SiSn (space group Imm2, no. 44) / DFT (PBEsol) / unit cell volume: 536.8 Å³ / number of formula units Z: 10
magnesium manganese chloride MgMnCl4 (space group P2/c, no. 13) / r2SCAN+U+rVV10 / unit cell volume: 269.5 Å³ / number of formula units Z: 2
PbGe3C (space group Imm2, no. 44) / MACE-MPA-0 (machine-learned potential) / cell volume: 405.0 Å³ / number of formula units Z: 4
TlInSiF6 (space group P3m1, no. 156) / r2SCAN meta-GGA / unit cell volume: 140.0 Å³ / number of formula units Z: 1
Sn2AsBr (space group Pmn2_1, no. 31) / rev-vdW-DF2 / unit cell volume (8 atoms): 234.4 Å³
K-Mn-Pt compound KMn7Pt24 (space group Pm-3m, no. 221) / r2SCAN meta-GGA / conventional cell volume (Z = 1): 488.0 Å³
NiAs-type NbS / DFT-LDA / unit cell volume (Z = 2): 59.22 Å³ / volume per atom: 14.80 Å³
hafnium tin oxide Hf2SnO6 (space group P-3m1, no. 164) / DFT (PBEsol) / cell volume (Z = 1): 97.13 Å³
ordered Al0.25Ga0.75N (space group P3m1, no. 156) / DFT (PBEsol) / conventional cell volume: 89.19 Å³ / number of atoms in the cell: 8
hafnium cadmium carbide Hf2CdC (space group Cmcm, no. 63) / DFT (PBEsol) / unit cell volume: 266.2 Å³ / number of atoms in the cell: 16
Pd-Cu-Au compound Pd2CuAu (space group P4/mmm, no. 123) / r2SCAN meta-GGA / unit cell volume (Z = 1): 59.01 Å³
C24H10F24N10Rh2 (space group P-1, no. 2) / rVV10 / conventional cell volume: 842.5 Å³ / number of atoms in the cell: 70 / volume per atom: 12.04 Å³